r²SCAN predicts that the complex formed by a carbon-on-oxygen substitution and an interstitial copper atom in alpha-quartz silica (P3221) (remark: the host may rearrange around C_O–Cu_i(-3); C_O–Cu_i(-3) may not be converged) has a metastable charge-state transition level (3-/2-) referenced to the VBM of 5.91 eV.